compound & case & theory & electronic heat capacity coefficient γ [mJ/(mol K²)] \\
\hline
ZrTiAg & thin (100)-oriented layer, ~9 Å thick, outermost Ag replaced by Li & PBEsol+DMFT & 12.768 \\